r2SCAN run on NaLi(NO3)2 [Pc] finished: density = 2.35 g/cm³, cohesive energy = 3.93 eV/atom
r2SCAN run on zinc selenocyanate (Zn(SeCN)2) [P212121, #19] finished: density = 2.86 g/cm³, energy above competing phases = 374 meV/atom, cohesive energy = 4.34 eV/atom
r2SCAN run on Na5MnS4 (sodium manganese sulfide) [P-42m, #111] finished: density = 2.10 g/cm³, energy above competing phases = 232 meV/atom, cohesive energy = 3.03 eV/atom, states at Fermi level = 0.73 per eV per atom
r2SCAN run on BaAu2SnSe4 (barium gold tin selenide) [I222, #23] finished: density = 6.73 g/cm³, cohesive energy = 3.61 eV/atom
PBEsol run on LiSrCo4P4 (lithium strontium cobalt phosphide) [P4/mmm, #123] finished: density = 5.41 g/cm³, states at Fermi level = 0.57 per eV per atom
r2SCAN run on BaHf2VN5 (barium hafnium vanadium nitride) [Immm, #71] finished: density = 9.12 g/cm³, energy above competing phases = 162 meV/atom, cohesive energy = 6.21 eV/atom, states at Fermi level = 0.09 per eV per atom
PBEsol run on LaRhP (lanthanum rhodium phosphide) [P-6m2, #187] finished: density = 7.53 g/cm³, states at Fermi level = 0.67 per eV per atom
r2SCAN+rVV10 run on RbBiO2 [C2/c] finished: density = 6.62 g/cm³, cohesive energy = 3.78 eV/atom
PBEsol run on KCu8Se2 (potassium copper selenide) [Cmmm, #65] finished: density = 6.96 g/cm³, states at Fermi level = 0.29 per eV per atom
r2SCAN run on FeReO4 [Immm] finished: density = 7.95 g/cm³, energy above competing phases = 19 meV/atom, cohesive energy = 5.61 eV/atom, states at Fermi level = 0.16 per eV per atom
r2SCAN run on LiBiF4 (lithium bismuth fluoride) [I41/a, #88] finished: density = 6.22 g/cm³, energy above competing phases = -1 meV/atom, cohesive energy = 4.03 eV/atom
r2SCAN run on Ta5Ni2Ge3 (tantalum nickel germanide) [P21/m, #11] finished: density = 13.31 g/cm³, energy above competing phases = 85 meV/atom, cohesive energy = 6.41 eV/atom, states at Fermi level = 0.51 per eV per atom
r2SCAN+rVV10 run on K2S3O10 [C2] finished: density = 2.33 g/cm³, energy above competing phases = 35 meV/atom, cohesive energy = 4.28 eV/atom
r2SCAN run on La3CoN5 (lanthanum cobalt nitride) [I4/mcm, #140] finished: density = 6.89 g/cm³, cohesive energy = 5.42 eV/atom, states at Fermi level = 0.439 per eV per atom
r2SCAN run on WReB2 [Amm2], no spin finished: density = 16.00 g/cm³, cohesive energy = 7.19 eV/atom, states at Fermi level = 0.39 per eV per atom
r2SCAN run on Na2ZnO2 [Pbcn] finished: density = 3.68 g/cm³, energy above competing phases = -2 meV/atom, cohesive energy = 3.40 eV/atom
LAK run on CaMgSi [Pnma] finished: density = 2.27 g/cm³, energy above competing phases = -77 meV/atom
PBEsol run on W4Al2CN [P-3m1, #164] finished: density = 13.22 g/cm³, mean distance to the nearest neighbour = 2.302 Å, lattice constant a = 2.867 Å, lattice constant c = 14.39 Å, mean distance from the W site to its 3 nearest neighbours = 2.147 Å
PBE run on CuSeS8 [C2] finished: density = 1.74 g/cm³, energy above competing phases = 68 meV/atom, cohesive energy = 3.03 eV/atom
r2SCAN+rVV10 run on wurtzite CdTe [P63mc] finished: density = 5.75 g/cm³, energy above competing phases = -285 meV/atom, cohesive energy = 2.43 eV/atom; vs experimental value: density 5.9 g/cm³ (wurtzite, 300 K); CdTe (F-43m): cohesive energy 2.08 eV per atom (four-coordinate structure)
r2SCAN run on HfNiP (hafnium nickel phosphide) [P63/mmc, #194] finished: density = 10.35 g/cm³, cohesive energy = 5.95 eV/atom, states at Fermi level = 0.50 per eV per atom
rev-vdW-DF2 run on Sn2SeS [Pmc21] finished: density = 5.542 g/cm³, mean distance to the nearest neighbour = 2.693 Å, lattice constant a = 4.110 Å, lattice constant b = 4.414 Å, lattice constant c = 11.51 Å, mean distance from Sn to its 3 nearest neighbours = 2.744 Å
r2SCAN run on CdRh2Se4 [Fd-3m] finished: density = 6.88 g/cm³, energy above competing phases = -1 meV/atom, cohesive energy = 3.74 eV/atom
r2SCAN+rVV10 run on YCuSiSe4 [I-4, #82] finished: density = 5.17 g/cm³, cohesive energy = 4.40 eV/atom
PBE run on Cr2TiO6 (chromium titanium oxide) [C2/c, #15] finished: density = 4.17 g/cm³, energy above competing phases = 63 meV/atom, cohesive energy = 5.81 eV/atom, states at Fermi level = 0.20 per eV per atom
r2SCAN run on Hg3Tl [Pm-3m] finished: density = 12.25 g/cm³, energy above competing phases = -3 meV/atom, cohesive energy = 0.90 eV/atom, states at Fermi level = 0.28 per eV per atom
r2SCAN run on Ca3PbHfO6 (calcium lead hafnium oxide) [R-3c, #167] finished: density = 6.36 g/cm³, energy above competing phases = 219 meV/atom, cohesive energy = 5.79 eV/atom
PBE run on TaMn [Pm-3m] finished: density = 13.67 g/cm³, energy above competing phases = -80 meV/atom, cohesive energy = 6.27 eV/atom, states at Fermi level = 0.25 per eV per atom
r2SCAN run on TlCuZnS2 (thallium copper zinc sulfide) [I-4m2, #119] finished: density = 6.52 g/cm³, cohesive energy = 3.21 eV/atom
PBE run on Mn3Os intermetallic [I4/mmm, #139] finished: density = 11.99 g/cm³, energy above competing phases = 32 meV/atom, cohesive energy = 5.01 eV/atom, states at Fermi level = 1.12 per eV per atom
r2SCAN run on MgPt4Ga4 [R-3m] finished: density = 12.49 g/cm³, energy above competing phases = 78 meV/atom, cohesive energy = 4.63 eV/atom, states at Fermi level = 0.40 per eV per atom
r2SCAN run on Rb2PdC2 (rubidium palladium carbide) [P-31m, #162] finished: density = 3.77 g/cm³, energy above competing phases = 7 meV/atom, cohesive energy = 4.20 eV/atom